Calculated properties

spinel CuAl5S8 / r2SCAN meta-GGA / maximum longitudinal piezoelectric coefficient e_33*: 0.06 C m⁻² / largest longitudinal piezoelectric charge coefficient: 0.5 pC/N / maximum shear piezoelectric response d_shear: 0.8 pC/N / absolute value of the hydrostatic piezoelectric charge coefficient: 0.0 pC/N / maximum longitudinal g coefficient: 4.8 mV m/N / maximum k_t²: 0.0 %